DFT results

| Formula | Symmetry | Functional | Remark | Result |
|---|---|---|---|---|
| melt-quenched amorphous Zr$_{0.36}$Hf$_{0.26}$Nb$_{0.23}$Y$_{0.15}$O$_{2.04}$ | - | r2SCAN+rVV10 | a learned potential made the glass | density 6.45 g/cm³ |
| amorphous Al34Sr27Si20Mg19 oxide | - | a learned potential | - | density 3.284 g/cm³; number density 72.109 atoms/nm³; mean coordination of the cations 4.972 |
| melt-quenched amorphous Ta$_{0.56}$Si$_{0.34}$Hf$_{0.1}$O$_{2.28}$ | - | r2SCAN+rVV10 | a learned potential made the glass | density 5.825 g/cm³; Young's modulus 80.944 GPa; mean coordination of the cations 5.082; mean bond length 1.873 Å; formation energy -3.052 eV/atom |
| Li$_2$GeCl$_4$ | I4/mmm | r2SCAN+rVV10 | - | density 2.206 g/cm³; mean distance to the nearest neighbour 2.365 Å; lattice constant a 5.137 Å; lattice constant c 13.03 Å; mean distance from the Cl site to its 2 nearest neighbours 2.478 Å |